When HfNb3C4 (hafnium niobium carbide) (space group No. 221) is calculated with r2SCAN, the modulus of rigidity is 213 GPa and the E is 514 GPa. We ran r2SCAN on TlIn3Sc4O8 (thallium indium scandium oxide) (space group No. 6) and found that its mean atomic volume is 17.2 Å³/atom. We ran r²SCAN+rVV10 on Ca2Sn2Se5 (calcium tin selenide) (space group No. 36) and found that its average Bader charge of Ca is 1.53 e, its average Bader charge of Sn is 1.05 e and its average Bader charge of Se is -1.03 e. When Hf3Sb (hafnium antimonide) (space group No. 82) is calculated with r2SCAN, the Hf 5d orbital occupancy per atom is 3.1, the occupied Hf 5d band center relative to the Fermi level is -1.72 eV, the Sb 5s orbital occupancy per atom is 1.4, the occupied Sb 5s band center relative to the Fermi level is -10.70 eV, the Sb 5p orbital occupancy per atom is 3.6 and the occupied Sb 5p band center relative to the Fermi level is -4.11 eV. When Ag5Cu3(PO4)4 (space group No. 15) is calculated with r²SCAN+U, the mean atomic volume is 12.3 Å³/atom. When Ga3P4 (gallium phosphide) (space group No. 8) is calculated with r²SCAN+rVV10, the calculated Eg^dir is 0.63 eV. When CuTaF6 (copper tantalum fluoride) (space group No. 148) is calculated with r2SCAN, the Ta–F nearest-neighbor distance is 1.92 Å and the Cu–F nearest-neighbor distance is 2.17 Å. When rock-salt CdS (space group No. 225) (-0.5% (110) biaxial strain) is calculated with r2SCAN, the E_strain is 0.456 meV atom⁻¹ and the mean biaxial stress (tension positive) is -0.720 GPa. We ran r2SCAN on La2Ti3O9 (lanthanum titanium oxide) (space group No. 197) and found that its energy above hull (E_hull) is 103 meV atom⁻¹, its atomization energy per atom is 6.87 eV atom⁻¹ and its mass density is 5.03 g/cm³. We ran r2SCAN on the Ag-Zn-Bi compound Ag2ZnBi (space group No. 123) and found that its reflectance trough wavelength is 610 nm and its reflectance at the dip minimum is 70 %. When Fe2SeS (space group P4mm) is calculated with r²SCAN+rVV10, the pressure coefficient of the band gap dE_g/dP is -70.1 meV/GPa, the calculated band-gap deformation potential dE_g/d ln V is 1.79 eV, the calculated volume deformation potential of the minimum direct band gap is 1.35 eV, the logarithmic volume derivative of the magnetic moment is 0.20 and the bulk modulus is 25.5 GPa. We ran r²SCAN+rVV10 on SnSb4Se7 (space group No. 164) and found that its unit-cell parameter a is 4.058 Å and its c is 22.73 Å. When VCo5Pt6 (space group Immm) is calculated with r2SCAN, the Drude plasma frequency is 4.30 eV, the RMS Fermi velocity is 4.54 ×10⁵ m/s, the resistivity–mean free path product (ρλ) is 15.0 ×10⁻¹⁶ Ω m², the plasma frequency along the direction where it is lowest is 4.03 eV, the maximum plasma energy ħω_p is 4.48 eV and the resistivity × MFP along the best axis is 13.3 ×10⁻¹⁶ Ω m². When Ba2HgF6 (space group Immm) is calculated with r2SCAN, the r2SCAN-calculated gap in the absence of spin-orbit effects is 3.71 eV. When Sr2YLuAg2Se6 (space group No. 8) is calculated with PBEsol, the me* is 0.37 mₑ. We ran r2SCAN on TaVC2 (tantalum vanadium carbide) (space group No. 166) and found that its mass density is 10.49 g/cm³, its E_hull (compound itself excluded from the hull) is 62 meV atom⁻¹ and its DOS at EF is 0.35 per eV per atom. When NiGa2S4 (nickel gallium sulfide) (space group No. 5) is calculated with r²SCAN shifted to the HSE06 gap, the refractive index nb at 589 nm is 2.50, the refractive index at 589 nm for light polarized along a is 2.54 and the n(589 nm, E ⊥ ab) is 2.68. We ran r²SCAN + SOC on conduction-band electrons in w-BN (space group No. 186) and found that its 900 K Seebeck coefficient when doped to 1e+18 carriers per cubic centimeter is -584 μV K⁻¹, its 900 K Seebeck coefficient when doped to 1e+19 carriers per cubic centimeter is -386 μV K⁻¹ and its 900 K Seebeck coefficient when doped to 1e+20 carriers per cubic centimeter is -197 μV K⁻¹. We ran r²SCAN shifted to the HSE06 gap on Zn2HfO4 (zinc hafnium oxide) (space group No. 12) and found that its threshold energy for direct absorption of 1 per micrometer is 4.62 eV, its calculated absorption onset relative to the band gap is 0.07 eV, its threshold energy for direct absorption of 10 per micrometer is 5.72 eV, its α_direct at λ = 589 nm is 0.00 per μm and its theoretical maximum power conversion efficiency of a 0.5 μm thick solar cell from direct absorption is 0.0 %. When the V-Mo-In compound V2MoIn (space group No. 123) is calculated with r2SCAN, the largest sphere-integrated spin magnetisation is 0.94 μ_B. We ran PET-OMat-S+D3(BJ) (machine-learned potential) on InVO4 (space group F-43m) and found that its lowest zone-centre optic mode frequency (negative when imaginary) is -55.18 cm^-1. We ran r2SCAN on Cu2Zn8Ga (space group C2/m) and found that its (ρλ)_max (worst transport axis) is 14.4 ×10⁻¹⁶ Ω m². When the Ti-Pd-Zn compound Ti2PdZn (space group No. 139) is calculated with r2SCAN, the density of states at the Fermi level is 0.79 per eV per atom. When the Nb-W-Mo-Co compound NbW2Mo3Co7 (space group No. 160) is calculated with r2SCAN, the unit-cell parameter a is 4.764 Å, the c is 25.77 Å, the mass density is 11.42 g/cm³, the nearest-neighbor distance averaged over all atoms is 2.484 Å, the shortest Mo–neighbor distance in the first coordination shell is 2.669 Å and the maximum distance from Mo to its first-shell neighbors is 3.048 Å.